DFT results

With r2SCAN, we obtain for trigonal TbHoCF2 (space group P3m1) an electron effective mass of 0.55 m₀.
Calculations on trigonal Cs2PoO3 (space group P321) with r²SCAN+rVV10 yield an electron effective mass of 1.40 m₀.
Calculations on tetragonal LiLa2AuO2Te2 (space group P-4m2) with HSE06 yield an electron effective mass of 2.35 m₀.
With r2SCAN, we obtain for Na2SrHfS4 (space group P2/m) an electron effective mass of 0.66 m₀.
Calculations on trigonal LiBiMgF6 (space group P-31c) with r2SCAN yield an electron effective mass of 1.20 m₀.
Calculations on monoclinic C14H18Ag2Br4N2 (space group P21/c) with r²SCAN+rVV10 yield an electron effective mass of 7.40 m₀.
Calculations on orthorhombic KVO2(SO4) (space group P212121) with r2SCAN yield an electron effective mass of 1.80 m₀.
Calculations on KAg2BiF8 (space group P-1) with r2SCAN yield an electron effective mass of 16.00 m₀.